DFT results

formula & symmetry & theory & remark & result & expt. \\
\hline
nickel gallium chromium selenide (NiGaCr4Se8) & F-43m, No. 216 & DFT (r2SCAN) & - & band gap pressure coefficient 5.4 meV/GPa; theoretical band gap volume deformation potential -0.41 eV; theoretical volume deformation potential of the minimum direct band gap -0.50 eV; logarithmic derivative of the magnetic moment with respect to volume 0.58; bulk modulus B 76.1 GPa & - \\
Cs3PSe4 & Pnma & r²SCAN+rVV10 & - & band gap pressure coefficient 73.4 meV/GPa; theoretical band gap volume deformation potential -1.23 eV; theoretical volume deformation potential of the minimum direct band gap -1.42 eV; bulk modulus B 16.7 GPa & - \\
CaLaMnCrO6 & Pc, No. 7 & r²SCAN+U & - & band gap pressure coefficient 6.7 meV/GPa; theoretical band gap volume deformation potential -1.29 eV; theoretical volume deformation potential of the minimum direct band gap 0.47 eV; logarithmic derivative of the magnetic moment with respect to volume 0.42; bulk modulus B 191 GPa & - \\
Ba10Bi3Sb3 & P-62m & r²SCAN+rVV10 & - & band gap pressure coefficient 78.3 meV/GPa; theoretical band gap volume deformation potential -2.03 eV; theoretical volume deformation potential of the minimum direct band gap -0.34 eV; logarithmic derivative of the magnetic moment with respect to volume 0.05; bulk modulus B 25.9 GPa & - \\
lead oxide (PbO) & Pnma, No. 62 & r²SCAN+rVV10 & - & band gap pressure coefficient -67.3 meV/GPa; theoretical band gap volume deformation potential 1.68 eV; theoretical volume deformation potential of the minimum direct band gap 3.02 eV; bulk modulus B 25.0 GPa & PbO (phase not stated): bulk modulus = 23.1 GPa \\
CsSmSiS4 & P212121, No. 19 & r²SCAN+rVV10 & 4f levels left out & band gap pressure coefficient -41.4 meV/GPa; theoretical band gap volume deformation potential 1.09 eV; theoretical volume deformation potential of the minimum direct band gap 1.19 eV; bulk modulus B 26.4 GPa & - \\
copper cobalt fluoride (CuCoF4) & Cmmm, No. 65 & r²SCAN+U & - & band gap pressure coefficient -1.7 meV/GPa; theoretical band gap volume deformation potential 0.21 eV; theoretical volume deformation potential of the minimum direct band gap 0.20 eV; logarithmic derivative of the magnetic moment with respect to volume 0.07; bulk modulus B 121 GPa & - \\